Q: What does PBE+D3(BJ) give for Zn3Se2Te (#164)?
A: The unit-cell volume is 121.0 Å³ and the number of atoms in the cell is 6.

Q: What does r2SCAN give for YScAu (#107)?
A: The unit-cell volume is 145.6 Å³ and the number of atoms in the cell is 6.

Q: What does PBEsol give for Pr2CuO4 (praseodymium cuprate) (#139)?
A: The unit-cell volume (14 atoms) is 179.0 Å³.

Q: What does r2SCAN give for Ag2Zn2AlGaS6 (#1)?
A: The unit-cell volume (12 atoms) is 249.3 Å³ and the volume per atom is 20.77 Å³.

Task: estimate the PBEsol result for HgZn2S2Se (#44).
Answer: unit-cell volume (Z = 2) 264.6 Å³

Task: estimate the PBE result for B-phase vanadium dioxide.
Answer: unit-cell volume 275.1 Å³ and number of atoms in the cell 24

Q: What does r2SCAN give for Ca2MgPt7P3 (#119)?
A: The unit-cell volume is 436.8 Å³ and the number of formula units Z is 2.

Task: estimate the PET-OMAD-S (machine-learned potential) result for LiNaBr2 (#123).
Answer: unit-cell volume 273.3 Å³ and number of formula units Z 3